{"compound": "Ga3AlN4", "space_group": "P-43m", "method": "rSCAN", "unit-cell volume (8 atoms) [Å³]": 90.87}